First-principles data

Pt3TeSe2S3 (Cm) by rev-vdW-DF2 -> unit-cell volume (18 atoms) 360.6 Å³, volume per atom 20.04 Å³
Tl2Zn3Te4 (P-3m1) by DFT (r2SCAN) -> volume of the unit cell 559.4 Å³, number of formula units Z 2
Na3PoF (Pm-3m) by DFT (PBEsol) -> volume of the unit cell (5 atoms) 106.9 Å³
Rb2AgCrS4 (Fddd) by r2SCAN+rVV10 -> unit cell volume 1742 Å³, number of formula units Z 8
TiNb3B4 (Pmm2) by DFT (r2SCAN) -> volume of the conventional unit cell 89.61 Å³, number of formula units Z 1
chalcopyrite BeGeAs2 by DFT (r2SCAN) -> cell volume V (Z = 4) 317.0 Å³, volume per atom 19.81 Å³
Hf2NbAs (P4/mmm) by SCAN+rVV10 -> unit cell volume (Z = 1) 73.37 Å³
CdSiP2 chalcopyrite by DFT (PBE) -> cell volume (16 atoms) 346.4 Å³, volume per atom 21.65 Å³
Ruddlesden-Popper Ba2SnO4 (I4/mmm) by DFT (r2SCAN) -> unit cell volume (14 atoms) 230.3 Å³
CrPSe3 (C2/m) by r2SCAN+rVV10 -> cell volume V 880.8 Å³, number of atoms in the cell 40, volume per atom 22.02 Å³
FrCdAs (P-6m2) by r2SCAN+SOC -> unit-cell volume 108.7 Å³, number of atoms in the cell 3
Ba2Hf7O16 (R-3) by r2SCAN+rVV10 -> unit cell volume (hexagonal axes) 962.2 Å³, number of formula units Z 3
Sr(O2)2 (I4/mcm) by DFT (r2SCAN) -> unit-cell volume 307.6 Å³, number of atoms in the cell 20
SiSn (Fm-3m) by GFN1-xTB (tight binding) -> unit cell volume 156.9 Å³, number of formula units Z 4
Ta3Ni2Ga (P2/m) by DFT (r2SCAN) -> unit cell volume (78 atoms) 1135 Å³
K3NaFe2O8 (P-3m1) by r2SCAN+U -> volume of the unit cell (14 atoms) 215.7 Å³
Ba2HfZrO6 (Fm-3m) by DFT (r2SCAN) -> volume of the conventional unit cell 588.8 Å³, number of formula units Z 4, volume per atom 14.72 Å³
LiCuHfBr6 (R3) by optB88-vdW -> unit cell volume (hexagonal axes, Z = 3) 732.2 Å³
chalcopyrite CaGeN2 by hybrid DFT (HSE06) -> unit-cell volume (Z = 4) 210.4 Å³, volume per atom 13.15 Å³
monoclinic NiWO4 by r2SCAN+rVV10 (remark: not the ground state) -> unit cell volume 125.9 Å³, number of atoms in the cell 12
rock salt TiO by DFT (r2SCAN) -> conventional cell volume 79.12 Å³, number of atoms in the cell 8
SrErIr4 (F-43m) by PET-OMat-S (machine-learned potential) -> cell volume V 446.5 Å³, number of atoms in the cell 24, volume per atom 18.60 Å³
NaReO4 (Pnma) by hybrid DFT (HSE06) -> cell volume V 425.0 Å³, number of atoms in the cell 24
zinc blende SiGe (F-43m) by GFN1-xTB (tight binding) -> volume of the unit cell 185.1 Å³, number of formula units Z 4
4H-SnS2 (P63mc) by optB88-vdW -> unit-cell volume (6 atoms) 141.8 Å³, volume per atom 23.63 Å³
TaMo5W3 (Imm2) by SOGGA -> unit cell volume (Z = 2) 280.6 Å³
Pd7Cd (Fm-3m) by HISS+SOC -> conventional cell volume (32 atoms) 491.9 Å³
BaSr4CaO6 (Pmmm) by hybrid DFT (HSE06) -> unit cell volume (Z = 1) 207.5 Å³
Mg8N4HF3 (R-3m) by DFT (r2SCAN) -> unit-cell volume (hexagonal axes, Z = 3) 526.7 Å³
BaOs2Ge2 (I4/mmm) by DFT (PBE) -> cell volume V (10 atoms) 211.3 Å³, volume per atom 21.13 Å³
In2Ga2AsP3 (C2) by DFT (r2SCAN) -> cell volume 375.2 Å³, number of formula units Z 2
In2Al4N5Sb (P3m1) by DFT-LDA -> unit cell volume 167.7 Å³, number of atoms in the cell 12